First-principles data

## Cu2MgSiS4 (space group Pmn21)
r2SCAN results
remark: signs depend on the cell's orientation
ionic contribution to the Pockels coefficient r33: -0.53 pm/V
ionic contribution to the Pockels coefficient r13: 0.03 pm/V
ionic contribution to the Pockels coefficient r23: 0.35 pm/V
ionic contribution to the Pockels coefficient r42: 0.23 pm/V
ionic contribution to the Pockels coefficient r51: 0.41 pm/V

## Pd5Ag3 intermetallic (space group Cmmm)
EAM (force field) results
frequency of the lowest Γ-point optical mode (negative values denote imaginary frequencies): 79.34 cm⁻¹